Computed values

Q: What does harmonic phonons in HSE06 (as a correction to r2SCAN's, with PBEsol+U's Born charges) give for Na3CaFeO4 (space group #2)?
A: The vibrational entropy at 298 K by HSE06 is 209.7 J/(mol K), the harmonic heat capacity at 298 K by HSE06 is 188.1 J/(mol K), the ratio of the lowest phonon gap's upper edge to its lower (1 if there is no gap) by HSE06 is 1.17, the highest phonon at Γ without the LO shift by HSE06 is 670 cm⁻¹, the most imaginary phonon (negative, or 0 if there is none) by HSE06 is 0 cm⁻¹ and the lowest optical phonon at Γ (negative if imaginary) by HSE06 is 69 cm⁻¹.

Task: estimate the r2SCAN+rVV10 result for Dy6CoTe2 (space group P-62m).
Answer: states at Fermi level 0.80 per eV per atom, unenhanced Sommerfeld coefficient 17.01 mJ/(mol K²), density 9.23 g/cm³, net moment without 4f moments 2.22 μB per formula unit and formation energy with spin-orbit coupling -0.756 eV/atom

Q: What does r2SCAN+rVV10 give for HfSeS (space group P3m1)?
A: The vibrational entropy (50 K) is 12.9 J/(mol K), the vibrational entropy (100 K) is 35.7 J/(mol K), the vibrational entropy (200 K) is 74.1 J/(mol K), the vibrational entropy (298 K) is 100.8 J/(mol K), the vibrational entropy (600 K) is 151.2 J/(mol K) and the vibrational entropy (1000 K) is 189.0 J/(mol K).

Task: estimate the r²SCAN result for HfTaC (space group #62).
Answer: energy above hull 74 meV/atom, cohesive energy 7.99 eV/atom, states at Fermi level 0.46 per eV per atom, unenhanced Sommerfeld coefficient 3.24 mJ/(mol K²), density 13.77 g/cm³ and formation energy with spin-orbit coupling -0.685 eV/atom

In the lab, Nb2C (orthorhombic) shows a Sommerfeld coefficient of 0.84 mJ/(mol K²) (low-temperature specific heat). In the lab, NbC0.5 (alloy, orthorhombic) shows a band gap of 0 eV (a metal, no gap).
Task: estimate the r2SCAN+DMFT at 600 K with a fixed double counting, paramagnetic result for β-Nb2C.
Answer: paramagnet's gap by DMFT 0.0 eV, mass enhancement by DMFT 1.08, electronic heat capacity coefficient γ by DMFT, per formula unit 2.4 mJ/(mol K²), largest instantaneous local moment along one axis by DMFT 1.68 μB and paramagnet's largest lasting local moment along one axis by DMFT 0.05 μB

Task: estimate the r²SCAN result for YRhIn4Ga (space group #123).
Answer: energy above hull 45 meV/atom, cohesive energy 3.66 eV/atom, states at Fermi level 0.32 per eV per atom, unenhanced Sommerfeld coefficient 5.25 mJ/(mol K²) and density 7.80 g/cm³

Q: What does r²SCAN give for Sc4InN2S (space group #187)?
A: The energy above hull is 40 meV/atom, the cohesive energy is 5.60 eV/atom, the states at Fermi level is 0.45 per eV per atom, the unenhanced Sommerfeld coefficient is 8.56 mJ/(mol K²) and the density is 4.66 g/cm³.

Task: estimate the r²SCAN result for CaLaAg2 (space group #225).
Answer: energy above hull 0.0 meV/atom, cohesive energy 3.24 eV/atom, states at Fermi level 0.79 per eV per atom, unenhanced Sommerfeld coefficient 7.44 mJ/(mol K²) and density 6.22 g/cm³

Task: estimate the GGA-PBEsol result for Cu2CdGeS4 (space group #121).
Answer: lowest optical phonon at the zone centre (negative if imaginary) 57.07 cm⁻¹, mean linear thermal expansion coefficient at 300 K 7.324 10⁻⁶/K, mean Grüneisen parameter at 300 K 0.893, heat capacity at constant pressure at 300 K 182.32 J/(mol K) and entropy at 298.15 K 255.60 J/(mol K)

Q: What does PBEsol+DMFT give for a (110) film of NaBa2RuO6 (about 12 Å thick)?
A: The electronic heat capacity coefficient γ is 30.11 mJ/(mol K²).

Task: estimate the PBEsol+DMFT result for HfFeAl5 (space group #123) (-1.2% biaxial strain in the (110) plane).
Answer: electronic heat capacity coefficient γ 7.686 mJ/(mol K²)

Q: What does r²SCAN give for La3Co (space group #62)?
A: The energy above hull is 29 meV/atom, the cohesive energy is 4.15 eV/atom, the states at Fermi level is 0.94 per eV per atom, the unenhanced Sommerfeld coefficient is 8.88 mJ/(mol K²) and the density is 6.59 g/cm³.

Q: What does r²SCAN give for CaYSc (space group #12)?
A: The energy above hull is 98 meV/atom, the cohesive energy is 3.31 eV/atom, the states at Fermi level is 0.93 per eV per atom, the unenhanced Sommerfeld coefficient is 6.60 mJ/(mol K²) and the density is 2.92 g/cm³.

Task: estimate the r2SCAN+rVV10 result for RbYbInTe3 (space group Cmcm).
Answer: energy above hull 40 meV/atom, cohesive energy 3.38 eV/atom, states at Fermi level 0.54 per eV per atom, unenhanced Sommerfeld coefficient 7.68 mJ/(mol K²), density 5.75 g/cm³ and formation energy with spin-orbit coupling -1.160 eV/atom

Task: estimate the harmonic phonons in HSE06 (as a correction to r2SCAN's) result for AlC2P (space group #122).
Answer: zero-point energy by HSE06 109.6 meV per atom, vibrational entropy at 298 K by HSE06 35.2 J/(mol K) and harmonic heat capacity at 298 K by HSE06 54.4 J/(mol K)

Q: What does r²SCAN give for Ba2Mg5Ga3 (space group #72)?
A: The energy above hull is 55 meV/atom, the cohesive energy is 2.38 eV/atom, the states at Fermi level is 0.61 per eV per atom, the unenhanced Sommerfeld coefficient is 14.3 mJ/(mol K²) and the density is 3.67 g/cm³.

Task: estimate the GGA-PBEsol result for CuAl3As2Se2 (space group #115).
Answer: lowest optical phonon at the zone centre (negative if imaginary) 58.62 cm⁻¹, mean linear thermal expansion coefficient at 300 K 5.411 10⁻⁶/K, mean Grüneisen parameter at 300 K 0.696, heat capacity at constant pressure at 300 K 180.88 J/(mol K) and entropy at 298.15 K 245.36 J/(mol K)

Q: What does r2SCAN+rVV10 give for amorphous Si70Al30 oxynitride with 15% N (remark: a learned potential made the glass)?
A: The vibrational entropy at 300 K is 1.58 k_B per atom and the zero-point energy is 102 meV/atom.

Q: What does r2SCAN+U give for Cs2CeTa2O7 (space group C2/m)?
A: The energy above hull is 39 meV/atom, the states at Fermi level is 0.33 per eV per atom, the unenhanced Sommerfeld coefficient is 9.2 mJ/(mol K²), the density is 7.48 g/cm³ and the states at Fermi level with spin-orbit coupling is 0.32 per eV per atom.

Task: estimate the r²SCAN result for CoNiSi (space group #62).
Answer: energy above hull 71 meV/atom, cohesive energy 5.04 eV/atom, states at Fermi level 0.59 per eV per atom, unenhanced Sommerfeld coefficient 4.17 mJ/(mol K²) and density 7.60 g/cm³

Task: estimate the r2SCAN+U result for Rb2MnO4 (space group Pnma).
Answer: vibrational entropy (50 K) 35.0 J/(mol K), vibrational entropy (100 K) 88.2 J/(mol K), vibrational entropy (200 K) 163.8 J/(mol K), vibrational entropy (298 K) 216.3 J/(mol K), vibrational entropy (600 K) 322.0 J/(mol K) and vibrational entropy (1000 K) 407.4 J/(mol K)

Task: estimate the r²SCAN result for Nb5GaSb2 (space group #140).
Answer: energy above hull 9 meV/atom, cohesive energy 5.40 eV/atom, states at Fermi level 0.45 per eV per atom, unenhanced Sommerfeld coefficient 8.40 mJ/(mol K²), density 8.84 g/cm³ and formation energy with spin-orbit coupling -0.390 eV/atom

Task: estimate the PBEsol+DMFT result for La2NiSb (space group #38).
Answer: electronic heat capacity coefficient γ 12.560 mJ/(mol K²)

Q: What does r²SCAN give for Y3Pd3Al (space group #63)?
A: The energy above hull is 42 meV/atom, the cohesive energy is 4.91 eV/atom, the states at Fermi level is 0.53 per eV per atom, the unenhanced Sommerfeld coefficient is 8.82 mJ/(mol K²) and the density is 6.74 g/cm³.